DFT results

- PbMn3 (space group #194): DFT (PBEsol) cell volume V (8 atoms) 112.2 Å³